DFT results

## ScMgCCl (space group P63mc)
diffusion Monte Carlo on cohesion (with LDA's fixed nodes, against r2SCAN) results
DMC correction to the cohesive energy: -0.12 eV/atom

## SiTe4 (space group P-4)
diffusion Monte Carlo on cohesion (with LDA's fixed nodes, against r2SCAN) results
DMC correction to the cohesive energy: 0.07 eV/atom

## SiPN3 (space group P21)
diffusion Monte Carlo on cohesion (with LDA's fixed nodes, against r2SCAN) results
DMC correction to the cohesive energy: 0.01 eV/atom